First-principles data

crystal	space group	theory	result
MnNiPdAl	F$\bar{4}$3m	r2SCAN	hull distance 62 meV/atom; cohesive energy 4.45 eV per atom; density of states at the Fermi level 0.54 per eV per atom; bare linear specific-heat coefficient γ$_b$ 5.12 mJ/(mol K²); ρ 7.69 g/cm³
Li$_2$Mg$_2$NiIrSn$_2$	P$\bar{4}$m2	r2SCAN	hull distance 4 meV/atom; cohesive energy 3.52 eV per atom; density of states at the Fermi level 0.36 per eV per atom; bare linear specific-heat coefficient γ$_b$ 6.80 mJ/(mol K²); ρ 7.24 g/cm³; formation energy with SOC -0.401 eV per atom